First-principles data

Compound, Space group, Theory, Result
alpha-Si3N4, P31c, GLLB-SC, directional harmonic mean hole mass ⟨1/m_h*⟩⁻¹ 1.507 m₀
CsBiIn₂Br₆, #146, DFT-PBEsol, directional harmonic mean hole mass ⟨1/m_h*⟩⁻¹ 0.761 m₀; single-crystal elastic constant C11 12.76 GPa; single-crystal elastic constant C12 12.09 GPa; single-crystal elastic constant C13 11.49 GPa; single-crystal elastic constant C33 17.39 GPa; single-crystal elastic constant C44 4.71 GPa